Formula & Functional & Conventional cell volume (Z = 4) [Å³] \\
\hline
Heusler VNi$_2$Ga & PET-OMat-S (machine-learned potential) & 194.2 \\